Computed values

r2SCAN predicts that BaZnGa2 (R-3m) has a permittivity at 633 nm (ε1) of -0.35 and a permittivity at 633 nm (ε2) of 13.